Simulation summary

HfPo (F-43m) by r2SCAN+SOC => N(E) within ~0.2 eV of EF 1.568 states/eV per atom, relative energy E_rel vs. the NiAs-type polymorph 782.8 meV atom⁻¹